Sr2Ru2Ge (space group Immm); r²SCAN; magnetic moment 0.0 μB per atom
Cu2O with 10^17 potassium dopant atoms per cubic centimetre, synthesized at 450 °C with the anion share set to 0.5; VASP (PBEsol); log10 of the holes per cm³ 19.35; acceptor level 0.145 eV
FeVF6 (space group No. 148), start: HSE06; G0W0 from HSE06; band gap by G0W0 from HSE06 4.31 eV; least direct gap within one spin by G0W0 from HSE06 4.46 eV; splitting of the conduction edge between the spins by G0W0 from HSE06 2.09 eV; splitting of the valence edge between the spins by G0W0 from HSE06 2.98 eV
Rb2NaLiO2 (space group No. 129); r²SCAN; magnetic moment 0.0 μB per atom